Computed values

Y₂NiSi (space group P2₁/m) / r2SCAN / bulk modulus K 81 GPa
FeNi₄Ir (space group Cmmm) / r2SCAN / mean imaginary dielectric constant ε₂ due to interband transitions at wavelengths of 800 to 2500 nm 63
Im-3m Nb(110) on C2/m Al2O3(100) / r²SCAN+rVV10 (remark: this method failed a lab check: work of separation) / interface separation energy 1.37 J m-2
amorphous In82Si18 oxide / r2SCAN (remark: a learned potential made the glass) / total dielectric constant (electronic + ionic) 14.287
PuHBr2 (space group P63/mmc) / r²SCAN+rVV10 shifted to the HSE06 gap / ordinary index n_o at 589 nm (E ⊥ c) 2.10 / n (E ∥ c, λ = 589 nm) 2.01
MgGeSb₂ (space group I-42d), holes / r²SCAN + spin-orbit coupling (remark: The undoped crystal's own electrons and holes change the coefficient by 10 μV/K or more up to 10¹⁸ per cm³ at 600 K and up to 10¹⁹ at 900 K, and the second set's often at heavier doping and lower temperature too. Those values hang on the gap, and on giving electrons and holes the same relaxation time. r2SCAN usually makes a gap too narrow. HSE06 gives these bands a gap of 0.87 eV) / maximum power factor per unit relaxation time (PF/τ) for Seebeck magnitudes ≥ 100 μV/K at 300 K 4.2 ×10¹⁰ W/(m K² s)
RbHS (space group P21/m), on the lattice of KHS / PBEsol+D3 / calculated E_gap 3.2 eV
Mg₄GeSe₅ (space group I4/m) / HSE06 (remark: doubtful: the cell's symmetry or starting geometry may have kept it from a lower structure) / average nearest-neighbor distance ⟨d_NN⟩ 2.729 angstrom
C₁₃H₁₉N₅O₃ (space group P-1) / r²SCAN+rVV10 / electron band mass 9.40 mₑ
CdMg4SeTe4 (space group Imm2) / r²SCAN+rVV10 / heat of formation -1.0 eV/atom
SrCuMg₃₀O₃₂ (space group P4/mmm) / r²SCAN+U / magnetic moment per atom 0.0 μ_B/atom
BeCu₂SnS₄ (space group I-42m) / PBEsol / heat of formation -0.5 eV/atom
CdSi(As₀.₂₅P₀.₇₅)₂ (space group I-42d), random alloy / r2SCAN / average volume per atom 22 A^3/atom
InAlTe₃ (space group Cc), Si atom occupying an Al lattice site, growth conditions most conducive to defect formation / r²SCAN+rVV10 with HSE06 band edges / energy of formation for net charge +1 with the electron chemical potential at the VBM 0.17 eV / energy of formation for net charge 0 with the electron chemical potential at the VBM 1.33 eV / energy of formation for net charge -1 with the electron chemical potential at the VBM 2.58 eV
GaAl₂Te₃ (space group C2/m), for T = 600 K / r²SCAN+rVV10 / frequency at which the normalised accumulated lattice thermal conductivity for 100 nm crystallites reaches 50% 44 cm-1 / frequency at which the normalised accumulated lattice thermal conductivity for 100 nm crystallites reaches 90% 86 cm-1
YCuF5 (space group C2/c) / r2SCAN / heat of formation -3.3 eV/atom
RbU₃O₉ (space group Cmmm) / r²SCAN+U / average Bader volume per Rb atom 32.5 Å^3 / average Bader volume per U atom 14.8 Å^3 / average Bader volume per O atom 17.4 Å^3
AlSiCN (space group P3m1), under an applied pressure of 4 GPa / r2SCAN / softest optical mode frequency at q = 0 (negative if unstable) 258.3 cm-1 / isotropic average of the lattice thermal conductivity tensor at 300 K 341.9 W m⁻¹ K⁻¹ / basal-plane (⊥ c) lattice thermal conductivity at T = 300 K 380.3 W m⁻¹ K⁻¹ / lattice thermal conductivity parallel to c (300 K) 265.2 W m⁻¹ K⁻¹ / direction-averaged lattice contribution to the thermal conductivity at 300 K with every element isotopically pure 353.7 W m⁻¹ K⁻¹
CoGa₂ (space group P4/mmm) / HSE06 / average DOS within approximately ±0.2 eV of the Fermi level 0.401 states/eV per atom / average electron speed at the Fermi level 7.046 10⁵ m/s
Au2ZnCl4 (space group I-42m) / LDA (remark: doubtful) / average high-frequency dielectric constant 4.971 / directionally averaged long-wavelength refractive index 2.230
HfPdCuIn (space group F-43m) / r2SCAN / average volume per atom 17 A^3/atom
thiospinel CoRh₂S₄ (space group Fd-3m) / r2SCAN / gravimetric heat capacity (T = 300 K) 0.391 J/(g K)
Bi₁₀Mo₃O₂₄ (space group C2) / r2SCAN / calculated minimum direct band gap 3.04 eV / calculated energy gap including spin-orbit interaction 2.92 eV
Ag3Sn (space group I4/mmm), (101) surface, ending in Ag over Ag and Sn / r2SCAN / vacuum work function 4.0 eV